First-principles data

We ran r²SCAN+rVV10 on a film of TaSe3(10-1) (P2_1/m) on PtSi(100) (Pnma) and found that its work of interfacial separation is 0.73 J/m², its minimum interfacial distance is 2.36 Å and its contact potential across the interface is 0.09 eV.
We ran r²SCAN+rVV10 on a film of Ti5Al2C3(0001) (R-3m) on TiO2(101) (P4_2/mnm) (remark: this method failed a lab check: work of separation) and found that its work of interfacial separation is 3.50 J/m².
When a film of NbRuSb(110) (F-43m) on BAs(110) (F-43m) is calculated with r²SCAN+rVV10, the work of interfacial separation is 2.03 J/m², the minimum interfacial distance is 2.22 Å and the potential step due to the interface dipole is -0.796 eV.
We ran r²SCAN+rVV10 on a film of NaI(110) (Fm-3m) on CdS(10-10) (P6_3mc) and found that its work of interfacial separation is 0.318 J/m², its minimum interfacial distance is 2.77 Å and its potential step due to the interface dipole is -0.674 eV.